cubic V₆MnGe (space group Pm3̄, no. 200) | r2SCAN meta-GGA | bulk modulus B 166 GPa
hexagonal NaIBr₂ (space group P6₃/mmc, no. 194) | HSE06 hybrid DFT | bulk modulus B 12 GPa
tetragonal CrGeO₅ (space group P4/n, no. 85) | r²SCAN+rVV10 | bulk modulus B 50 GPa
tetragonal Sr₂Pd₃CuGa₄ (space group P4̄m2, no. 115) | r2SCAN meta-GGA | bulk modulus B 83 GPa